Q: What does r2SCAN+rVV10 give for the lead cerium bromide PbCe2Br8 [C2/m]?
A: The electrons per atom (filled shells, Br 4p) is 5.3 and the band centre from the valence band top (filled shells, Br 4p) is -2.89 eV.

Task: estimate the r2SCAN meta-GGA result for the lithium rhodium uranium sulfide Li2Rh2US6 [C2/m].
Answer: electron density of states mass 3.2 m_e, effective density of conduction states at 300 K 1.4e+20 per cm³, distance to the next conduction band of its spin 0.29 eV, hole mass 11 m_e, hole density of states mass 11 m_e and effective density of valence states at 300 K 8.8e+20 per cm³

Q: What does PET-OMAD-S (machine-learned potential) give for intermetallic TiPt3Ag2 [Cmmm]?
A: The bulk modulus is 186 GPa.

Task: estimate the r2SCAN meta-GGA result for the calcium copper silicide Ca3Cu6Si2 [Im-3m].
Answer: nearest neighbours (Cu–Si) 2.46 Å and nearest neighbours (Ca–Cu) 2.94 Å

Q: What does r2SCAN meta-GGA give for MgZr3Ti2 [P4/mmm] (remark: metallic, and in good metals electrons carry most of the heat)?
A: The electronic thermal conductivity by Wiedemann Franz at 300 K is 10 W/(m K), the bulk over shear modulus is 1.91, the longitudinal sound speed is 5.21 km/s, the transverse sound speed is 2.89 km/s, the mean sound speed is 3.22 km/s, the Debye temperature is 346 K and the minimum lattice thermal conductivity is 0.80 W/(m K).

Q: What does r2SCAN+U give for the calcium manganese oxide Ca5Mn8O13 [R3m]?
A: The electron mass (in the ab plane) is 0.34 m_e.

Task: estimate the r2SCAN+U result for LiCd2MoF8 [Cmmm].
Answer: electron mass (along c) 0.54 m_e, electron mass (along b) 0.59 m_e and electron mass (along a) 0.61 m_e

Q: What does r2SCAN meta-GGA give for intermetallic Mg5Pd2Ga5 [C2/m]?
A: The mean Bader charge (Mg) is 1.54 e, the mean Bader charge (Pd) is -1.64 e and the mean Bader charge (Ga) is -0.89 e.

Task: estimate the r2SCAN+U result for Cs2NpBr5Cl [I4mm].
Answer: sizes of spin moments (with spin-orbit coupling, Np) 2.76 μB

Task: estimate the r2SCAN meta-GGA result for intermetallic La3Pd2Ga3 [P-62m].
Answer: interband ε2 (0.5 eV) 44, interband ε2 (0.75 eV) 53, interband ε2 (1 eV) 47, interband ε2 (1.25 eV) 39, interband ε2 (1.5 eV) 30 and interband ε2 (2 eV) 16

Task: estimate the r2SCAN meta-GGA result for intermetallic LaMgPd4Sn2 [R-3m].
Answer: unscreened plasma energy of free electrons 5.33 eV, least unscreened plasma energy over polarisations 3.66 eV, lowest plasmon 12.05 eV, plasmonic quality −ε1/ε2 at 633 nm 0.79, sunlight absorbed by an opaque piece 35 % and daylight through a 10 nm film 49 %

Task: estimate the r2SCAN meta-GGA result for the lanthanum cobalt nickel arsenide La2Co3NiAs4 [P-4m2].
Answer: mean Bader charge (La) 1.54 e, mean Bader charge (Co) -0.07 e, mean Bader charge (Ni) -0.11 e and mean Bader charge (As) -0.69 e

Task: estimate the r2SCAN meta-GGA result for B-niobium(V) oxide.
Answer: elastic constant (C44) 87.1 GPa, elastic constant (C55) 51.5 GPa, elastic constant (C66) 54.8 GPa, elastic constant (C15) -29.1 GPa, elastic constant (C25) -22.3 GPa and elastic constant (C35) -31.2 GPa

Q: What does r2SCAN shifted to the HSE06 gap give for the potassium calcium iridium oxide K3Ca2IrO6 [C2/m]?
A: The calculated onset above band gap is 0.02 eV, the onset of direct absorption at 10 per μm is 1.75 eV, the direct absorption at 589 nm is 0.36 per μm and the efficiency of an ideal solar cell 0.5 μm thick by direct absorption is 15.9 %.

Task: estimate the r2SCAN+rVV10 shifted to the HSE06 gap result for C12H12N4 [C2/c].
Answer: calculated onset above band gap 0.01 eV, onset of direct absorption at 10 per μm 2.29 eV, direct absorption at 589 nm 6.3 per μm and efficiency of an ideal solar cell 0.5 μm thick by direct absorption 25.2 %

Task: estimate the r2SCAN+U and HSE06 result for the potassium cobalt fluoride K3Co2F7 [C2].
Answer: strongest infrared line 378 cm-1, strongest infrared line's intensity 345 km/mol, total infrared intensity 2313 km/mol and highest polar longitudinal frequency 515 cm-1

Q: What does r2SCAN meta-GGA give for ScRuZn [Imma]?
A: The interband ε2 (3 eV) is 15 and the interband ε2 (5 eV) is 6.9.

Q: What does HSE12s give for simple cubic barium bismuthate?
A: The calculated band gap is 0.0 eV.

Q: What does r2SCAN meta-GGA give for Al2(CN2)3 [R-3c] (at 600 kelvin)?
A: The lattice thermal conductivity is 6.7 W/(m K), the isotopically pure lattice thermal conductivity is 6.7 W/(m K), the lattice thermal conductivity in 100 nm grains is 5.8 W/(m K), the lattice thermal diffusivity is 2.1 mm²/s, the isochoric heat capacity is 3.11 MJ/(m³ K) and the heat capacity weighted anharmonic linewidth percent of frequency is 2.9.

Q: What does r2SCAN+U give for the sodium manganese fluoride NaMnF4 [P21/c]?
A: The mean Bader charge (Na) is 0.91 e, the mean Bader charge (Mn) is 2.05 e and the mean Bader charge (F) is -0.74 e.

Task: estimate the r2SCAN+rVV10 shifted to the HSE06 gap result for the cesium neodymium silver telluride CsNd2Ag3Te5 [Cmcm].
Answer: refractive index at long wavelengths 2.92, electronic permittivity 8.54, refractive index at 589 nm 3.71, birefringence at long wavelengths 0.180, birefringence at 589 nm 0.215 and onset of direct absorption at 1 per μm 2.04 eV

Task: estimate the r2SCAN meta-GGA result for Hf2Te [P63/mmc] (face: (0 0 1)) (remark: with most of the surface rearranged).
Answer: mean surface energy of the equilibrium shape 1.19 J/m², share of the equilibrium shape on its main form of face 34 %, flatness of the equilibrium shape 1.03, elongation of the equilibrium shape 1, sphericity of the equilibrium shape 0.95 and formation energy of a 5 nm particle -0.275 eV per atom

Q: What does the study of a defect (r2SCAN+rVV10, against HSE06's band edges, with one trapped carrier's self-interaction removed) give for a Li-on-Mg antisite defect (Li_Mg) in Rb2LiCuMg2Te4 [C222]?
A: The defect's formation energy in mid-gap, under the growth that favours it is -0.17 eV.

Q: What does AMSET without the carriers' screening of phonons (r2SCAN's bands fitted to HSE06's, with spin-orbit coupling) give for AgCd2AlSe2S2 [Cm]?
A: The share of polar phonons in the pure crystal's scattering of electrons at 600 K is 95 %, the ratio of the best axis's peak power factor with electrons at 600 K by AMSET to the worst axis's at that doping is 1.5, the peak power factor with electrons at 600 K by AMSET along the best axis is 4.2 μW/(cm K²), the conductivity with 10¹⁹ electrons per cm³ at 600 K by AMSET is 79 S/cm and the mobility with 10¹⁹ electrons per cm³ at 600 K by AMSET is 49 cm²/(V s).